Calculated properties

thallium copper indium chloride Tl<sub>2</sub>CuInCl<sub>6</sub> (P-3m1, No. 164); DFT-PBE; conventional cell volume: 283.3 Å³; number of atoms in the cell: 10